Calculated properties

According to DFT (r2SCAN), Sc₄Ag₃Al (R-3m) has a lightness in the CIE L*a*b* color space of 73, an a* of 1, a CIELAB yellow-blue coordinate b* of 0.00 and a C*ab of 1.
At the r²SCAN+rVV10 level, Zn(N3)2 (P21/c) shows a F_vib including zero-point energy at 50 K of 108 meV per atom, a F_vib including zero-point energy at 100 K of 105 meV per atom, a F_vib including zero-point energy at 200 K of 93 meV per atom, a F_vib including zero-point energy at 298 K of 75 meV per atom, a F_vib including zero-point energy at 600 K of -14 meV per atom and a F_vib including zero-point energy at 1000 K of -181 meV per atom.
According to hybrid DFT (HSE06), YRu₂GeP (I4mm) has a calculated energy gap of 0.00 eV.
At the DFT (r2SCAN) level, Na₆O(SO₄)₂ (Fm-3m) (at 300 K) shows a third- to second-order force ratio F3/F2 in percent at classical thermal displacements of 15, a 4ph percentage of the scattering rate of heat-carrying modes of 22 and a wave-like tunneling share of κL in percent of 14.
According to DFT (r2SCAN), LiClO₄ (lithium perchlorate) (Pnma) has a calculated energy gap of 7.00 eV.
At the DFT (PBEsol) level, ordered Nb₂.₅Ta₀.₅Ir (P-4m2) shows a wavenumber of the lowest-lying optical phonon at the Brillouin zone centre (negative if imaginary) of 103.5 1/cm, a phonon contribution to the basal-plane electrical resistivity at room temperature of 38.88 μΩ-cm, a phonon-limited electrical resistivity ρc at room temperature of 39.65 μΩ-cm, a λe-ph of 0.595 and an electron MFP at room temperature of 3.981 nm.
At the r²SCAN+rVV10 level, C₁₄H₁₅N₃ (Cc) shows a hole eff. mass (b direction) of 12 mₑ, a hole mass mh at 2 degrees from [10−1] of 15 mₑ and a hole mass mh at 8 degrees from [101] of 26 mₑ.
At the DFT (r2SCAN) level, Ti₂Ir₉Zn (P4/mmm) shows a D(EF) of 0.97 per eV per atom.
According to PBEsol + SOC, Hf₃Cu₄Si₂ (P-62m) has an electron-phonon resistivity at 300 K of 59.0 μΩ-cm.
At the MACE-MPA-0 (machine-learned potential) level, Pt4NiAg (P4/mmm) shows a V/N of 15.2 A^3/atom.
At the r²SCAN with HSE06 band edges level, a vacant barium site (Va_Ba) in double perovskite Ba₂TmNbO₆ (in the growth that favours it most) (remark: further charges may be stable) shows a defect formation energy at the valence band maximum (q = +2) of 3.19 eV, a defect formation energy at the valence band maximum (q = 0) of 3.96 eV, a defect formation energy at the valence band maximum (q = -1) of 4.44 eV and a defect formation energy at the valence band maximum (q = -2) of 5.08 eV.
At the DFT (r2SCAN) level, Y₃Ga₅SiO₁₄ (P3) shows a n(Y 4d) per atom summed over filled states of 1.1, a barycentre of the filled part of the Y 4d band referenced to the valence band edge Ev of -2.57 eV, a n(Ga 4s) per atom summed over filled states of 0.5, a barycentre of the filled part of the Ga 4s band referenced to the valence band edge Ev of -5.19 eV, a n(Ga 4p) per atom summed over filled states of 0.7 and a barycentre of the filled part of the Ga 4p band referenced to the valence band edge Ev of -3.20 eV.
According to PBEsol+DMFT at 600 K with a fixed double counting, Fe₇Al₈ (Cmmm) (double counting: fixed, bands: pbesol, kelvin: 600) has a magnetic-ion contribution to the states at the poorer edge of the DMFT gap (0 if there is no gap or a wide band sets it) of 0.00 %.
At the DFT (PBEsol) level, SrIrGe₃ (I4mm) shows an average DOS within approximately ±0.2 eV of the Fermi level of 0.340 states/eV per atom, a direction-averaged Drude plasma frequency of 4.051 eV, an intraband plasma energy for polarisation parallel to the basal plane of 3.717 eV, an unscreened plasma frequency along c of 4.649 eV, a direction-averaged resistivity scaling figure of merit (ρ0λ) of 19.69 10⁻¹⁶ Ω m² and a basal-plane ρλ of 24.05 10⁻¹⁶ Ω m².
At the HSE06 + SOC level, electrons in the conduction band of Ca₂Ga₂Se₂S₃ (P-3m1) shows a 900 K Seebeck coefficient when doped to 1e+18 carriers per cubic centimeter of -445 μV K⁻¹, a 900 K Seebeck coefficient when doped to 1e+19 carriers per cubic centimeter of -251 μV K⁻¹ and a 900 K Seebeck coefficient when doped to 1e+20 carriers per cubic centimeter of -81 μV K⁻¹.
According to DFT (r2SCAN), TiMnAs (P-62m) has a real part of the dielectric function at 633 nm of 1.6 and a dielectric loss factor ε″ at 633 nm wavelength of 21.
According to MACE-MPA-0 (machine-learned potential), La₄PTe₂O (P2/m) has a bulk modulus K of 64 GPa.
At the LAK level, Cd₂GeO₄ (cadmium orthogermanate) (I4/mmm) (remark: doubtful: it includes the strain energy of another functional's geometry) shows a ΔEf of -1.45 eV atom⁻¹.
At the r²SCAN+U level, Sr₈Mg₃FeMo₄O₂₄ (C2/m) shows a formation energy relative to the convex hull of 3 meV per atom and a density of 5.37 g/cm³.
According to DFT (r2SCAN), La₂Pt₄GaP₃ (P-4m2) has a Ga quadrupolar coupling magnitude of 28.6 MHz and a position of the highest-frequency peak in the gallium NQR spectrum of 14.3 MHz.
According to r²SCAN+U shifted to the HSE06 gap, Na2YVF8 (Cmmm) has an energy at which direct absorption first reaches 1 per micrometre of 7.16 eV, a calculated optical absorption onset relative to Eg of 3.49 eV, an energy at which direct absorption first reaches 10 per micrometre of 7.22 eV, an absorption coefficient at 589 nm from direct transitions of 0.00 per μm and a photovoltaic efficiency limit of a 0.5 μm film from direct optical transitions of 0.0 %.
At the r²SCAN+U level, Ni₂SiO₅ (P-1) shows a density of 4.51 g/cm³, a signed distance to the hull of all other phases (positive above) of 129 meV per atom and a N(EF) of 0.05 per eV per atom.
According to DFT (r2SCAN), NaBrO₃ (sodium bromate) (P2₁3) has a formation energy relative to the convex hull of 127 meV per atom, a crystal binding energy relative to isolated atoms of 2.80 eV atom⁻¹ and a density of 3.38 g/cm³. Experiment gives it a density of 3.339 g/cm³ (cubic, X-ray density).
At the r²SCAN+rVV10 level, amorphous 79.3ZnO·11.5In₂O₃·3.4Ga₂O₃·5.7SiO₂ (remark: a learned potential made the glass; this method failed its lab check; its conductivities tend to be low) shows an Allen–Feldman (AF) thermal conductivity at room temperature of 0.738 W m⁻¹ K⁻¹ and a thermal diffusivity a (T = 300 K) of 0.282 mm²/s.